MACE-MPA-0+D3(BJ) (machine-learned potential) predicts that 1T-tin diselenide has a unit cell volume (3 atoms) of 77.30 Å³.
DFT-r2SCAN gives AgAsSe2 (R-3m) a unit cell volume (hexagonal axes) of 257.2 Å³, a number of formula units Z of 3 and a volume per atom of 21.43 Å³.
PET-OMat-S (machine-learned potential) gives BBiIn4P4 (Imm2, no. 44) a unit cell volume of 500.6 Å³, a number of formula units Z of 2 and a volume per atom of 25.03 Å³.
DFT (LDA) predicts that BaO9Pb2Sn3 (P4/mmm, no. 123) has a unit cell volume of 201.2 Å³ and a number of atoms in the cell of 15.
DFT-HSE06 gives Ga2Ir2MgY (P-3m1, no. 164) a unit cell volume of 105.2 Å³ and a number of atoms in the cell of 6.
DFT-PBEsol gives PdAgSn4 (P4/mmm) a unit cell volume of 141.2 Å³ and a number of atoms in the cell of 6.
r2SCAN+rVV10 predicts that tin telluride (P6_3/mmc, no. 194) has a unit cell volume (8 atoms) of 256.7 Å³.
DFT-r2SCAN predicts that In2O11Zn8 (Immm, no. 71) has a unit cell volume of 496.9 Å³ and a number of formula units Z of 2.